{"compound": "tin(II) chloride (SnCl2)", "space_group": "Fm-3m", "method": "LDA", "energy relative to the Pnma structure [meV/atom]": 42.70}